| Compound | Symmetry | Theory | Remark | Result |
|---|---|---|---|---|
| WS$_{2}$ (0001)/SrZn$_{2}$P$_{2}$ (0001) | - | r²SCAN+rVV10 with HSE06 band edges | - | VBO (film − the substrate) -0.601 eV; CBO (film − the substrate) -0.542 eV |
| CdIn4P4S | R3m | r²SCAN and r²SCAN+rVV10 | signs depend on the cell's orientation | ionic part of the EO coefficient r$_{33}$ 0.87 pm/V; ionic part of the EO coefficient r$_{22}$ -0.52 pm/V; ionic part of the EO coefficient r$_{51}$ -0.18 pm/V; ionic part of the EO coefficient r$_{13}$ -0.18 pm/V |